orthorhombic VO2 (space group Pca2_1) | DFT-HSE06 | calculated least direct gap 2.26 eV | density 4.74 g/cm³ | energy above competing phases 26 meV/atom [experiment: VO2 (P21/c): density = 4.65 g/cm³ (specific gravity)]
monoclinic In4Ag2Ba3 (space group C2/m) | DFT-r2SCAN | electrons per atom (filled shells, In 5p) 2.6 | band centre from the Fermi level (filled shells, In 5p) -1.51 eV
monoclinic Bi2Tl3SbTe6 (space group C2/m) | r2SCAN+rVV10 shifted to the HSE06 gap | refractive index at long wavelengths 5.02 | electronic permittivity 25.2 | refractive index at 589 nm 7.21 | birefringence at long wavelengths 0.032 | birefringence at 589 nm 0.192 | onset of direct absorption at 1 per μm 0.96 eV
tetragonal Au2PdMn (space group P4/mmm) | DFT-r2SCAN | calculated band gap 0.00 eV